Simulation summary

Calculations on In2TlKBr4 (P2/m) with r2SCAN+rVV10 yield an occupied In 5s band center relative to the valence band maximum of -2.84 eV, an In 5p orbital occupancy per atom of 0.8, a Br 4p orbital occupancy per atom of 5.4 and an occupied Br 4p band center relative to the valence band maximum of -2.77 eV. With r2SCAN+rVV10, we obtain for Pb3SBr4 (P21/m) an occupied Br 4p band center relative to the valence band maximum of -2.27 eV. With r2SCAN+rVV10, we obtain for silver gallium telluride (P21/c) an occupied Te 5s band center relative to the valence band maximum of -11.24 eV, a Te 5p orbital occupancy per atom of 4.4 and an occupied Te 5p band center relative to the valence band maximum of -2.72 eV. With r2SCAN+rVV10, we obtain for CeAgTeS (R-3m) an occupied Te 5s band center relative to the valence band maximum of -11.81 eV, a Te 5p orbital occupancy per atom of 4.7, an occupied Te 5p band center relative to the valence band maximum of -3.24 eV, a S 3p orbital occupancy per atom of 4.6 and an occupied S 3p band center relative to the valence band maximum of -3.47 eV. Calculations on PuNa3K3I8 (R-3m) with r2SCAN+U yield an occupied I 5p band center relative to the valence band maximum of -4.18 eV. With r2SCAN+rVV10, we obtain for Tl3KBr4 (Cmmm) an occupied Br 4p band center relative to the valence band maximum of -2.10 eV. With r2SCAN+rVV10, we obtain for Ba4GeSb4 (P42/nmc) an occupied Sb 5s band center relative to the valence band maximum of -8.37 eV, a Sb 5p orbital occupancy per atom of 4.5 and an occupied Sb 5p band center relative to the valence band maximum of -1.46 eV. With r2SCAN+rVV10, we obtain for PaSrCs2Se4 (P2/m) an occupied Se 4p band center relative to the valence band maximum of -2.65 eV. With r²SCAN, we obtain for CuGa2AsSe2 (I-4m2) an occupied As 4s band center relative to the valence band maximum of -11.63 eV, an As 4p orbital occupancy per atom of 3.7, an occupied As 4p band center relative to the valence band maximum of -3.75 eV, a Se 4p orbital occupancy per atom of 4.6 and an occupied Se 4p band center relative to the valence band maximum of -3.88 eV. With r2SCAN+rVV10, we obtain for UHgCs2Cl6 (P21/m) an occupied U 5f band center relative to the valence band maximum of -0.96 eV, a Cl 3p orbital occupancy per atom of 5.4 and an occupied Cl 3p band center relative to the valence band maximum of -3.27 eV. Calculations on SrLaAsTe (R3m) with r2SCAN+rVV10 yield an occupied As 4p band center relative to the valence band maximum of -0.91 eV, a Te 5s orbital occupancy per atom of 1.7, an occupied Te 5s band center relative to the valence band maximum of -10.31 eV, a Te 5p orbital occupancy per atom of 5.0 and an occupied Te 5p band center relative to the valence band maximum of -1.96 eV.